DFT results

According to rev-vdW-DF2, Mn2TiSe6 (P-3m1) has a unit cell volume of 183.7 Å³ and a number of formula units Z of 1. According to PET-MAD-S 1.6 (machine-learned potential), MoGeSi (I4mm) has a unit cell volume of 84.73 Å³, a number of formula units Z of 2 and a volume per atom of 14.12 Å³.